| crystal | symmetry | method | result |
|---|---|---|---|
| tetragonal CaCoN | P4<sub>2</sub>/mmc, #131 | r2SCAN meta-GGA | net spin moment 0.0 μB per atom |
| monoclinic La<sub>3</sub>Mg<sub>3</sub>Ru<sub>2</sub> | C2/m, #12 | r2SCAN meta-GGA | unscreened Drude plasma energy 3.09 eV; minimum unscreened plasma energy over polarizations 2.46 eV; lowest volume plasmon energy E<sub>p</sub> 12.94 eV; −ε<sub>1</sub>/ε<sub>2</sub> at 633 nm 0.07; percentage of solar radiation absorbed by an opaque slab 43 %; VLT (10 nm film) 25 % |
| tetragonal BaP<sub>2</sub>Pt<sub>2</sub> | P4/nmm, #129 | r2SCAN meta-GGA | ε′(633 nm) 0.75; imaginary part of the relative permittivity at 633 nm 12 |
| Ti2Zn2Al | I4/mmm | r2SCAN meta-GGA | density 5.51 g/cm^3; energy above the convex hull of competing phases 34 meV per atom; atomisation energy per atom 3.50 eV per atom; DOS at the Fermi level 0.40 per eV per atom |
| NiMn2Fe3(PO4)6 | P1 | r²SCAN+U | bandgap pressure coefficient α<sub>P</sub> 27.9 meV/GPa; calculated volumetric deformation potential of the energy gap -3.13 eV; calculated slope of the minimum direct gap vs. ln(V/V<sub>0</sub>) -2.59 eV; logarithmic volume derivative of the magnetic moment 0.38; bulk modulus (K) 112 GPa |
| rhombohedral HfKS<sub>2</sub> | R-3m, #166 | GGA-PBEsol | calculated band gap 0.0 eV |
| tetragonal B<sub>2</sub>Mo<sub>3</sub> | P4/mbm, #127 | r2SCAN meta-GGA | B<sub>0</sub> 315 GPa |
| rhombohedral C<sub>8</sub>H<sub>2</sub>Ni<sub>2</sub>O<sub>6</sub> | R3m, #160 | r²SCAN+rVV10 | E_above_hull 265 meV per atom; atomisation energy per atom 5.77 eV per atom; density 1.21 g/cm^3 |